Calculated properties

Q: What does r²SCAN+rVV10 give for Cd₃HgTe₄ in P4̄3m (temperature: 300)?
A: The max. principal κL (300 K, BTE, r2SCAN) is 1.22 W/m·K, the mean κ_lat at 300 K with no phonon–isotope scattering (r2SCAN phonon BTE) is 1.23 W/m·K, the four-phonon contribution to the total scattering rate of heat-carrying phonons at 300 K (dispersion-corrected r2SCAN) is 38 %, the MFP below which phonons contribute 50% of κ_lat at 300 K (r²SCAN, BTE) is 13.8 nm, the κ_lat along the a axis at 300 K from the phonon Boltzmann equation in r2SCAN is 1.22 W/m·K and the lattice thermal cond. κ_latt ∥ b (T = 300 K, r2SCAN, Boltzmann eq.) is 1.22 W/m·K.

Q: What does r2SCAN meta-GGA give for Nb₈O₁₄Ra in Pbam?
A: The max. principal κL (300 K, BTE, r2SCAN) is 7.30 W/m·K.